Simulation summary

compound, space group, method, volume of the unit cell (28 atoms) [Å³], volume per atom [Å³]
Ni2Mg3CaH8, P-1, r²SCAN, 290.4, 10.37